LiCd2 (Immm) by r2SCAN -> unit cell volume 114.2 Å³, number of atoms in the cell 6
PbAs2O6 (P-31m) by PBE -> unit-cell volume (9 atoms) 119.2 Å³, volume per atom 13.25 Å³
Rb2Ca(TeO3)2 (R-3m) by r2SCAN -> unit-cell volume (hexagonal axes, Z = 3) 640.9 Å³
Ba7AgAu4 (Cm) by r2SCAN -> unit cell volume (24 atoms) 989.3 Å³, volume per atom 41.22 Å³
Be12GeSi8B3C9N3 (P31m) by r2SCAN -> unit cell volume (72 atoms) 631.4 Å³, volume per atom 8.770 Å³
Ti4WCo3 (P4/mmm) by SevenNet-l3i5 (machine-learned potential) -> unit cell volume 111.3 Å³, number of formula units Z 1, volume per atom 13.92 Å³
Ba2Zn4AlGaCd2 (Amm2) by PET-MAD-S 1.6 (machine-learned potential) -> volume of the unit cell 472.6 Å³, number of formula units Z 2
Y3CoNi2 (P4/mmm) by PBEsol -> unit-cell volume (Z = 1) 109.8 Å³, volume per atom 18.29 Å³
AuCN (R3m) by r2SCAN+D4 -> cell volume V (hexagonal axes, Z = 3) 166.0 Å³, volume per atom 18.44 Å³
HgZn4SeTe4 (Cm) by Stillinger-Weber (force field) -> unit cell volume 562.5 Å³, number of formula units Z 2
Pb2Si3Ge (P-6m2) by PBE -> unit cell volume 331.6 Å³, number of atoms in the cell 12, volume per atom 27.64 Å³
SrZrAs2 (R-3m) by r2SCAN+rVV10 -> unit cell volume (hexagonal axes) 296.4 Å³, number of atoms in the cell 12, volume per atom 24.70 Å³
Y8RuAu2 (C2/m) by r2SCAN -> cell volume (Z = 2) 585.9 Å³
Zr2Pt2GaAl (P-6m2) by PBEsol -> volume of the conventional unit cell 100.7 Å³, number of atoms in the cell 6, volume per atom 16.78 Å³
MnRhP (P-62m) by PBE -> unit cell volume (9 atoms) 119.2 Å³
AgCuIn2Bi2 (F222) by PET-MAD-S 1.6 (machine-learned potential) -> unit cell volume (Z = 4) 566.8 Å³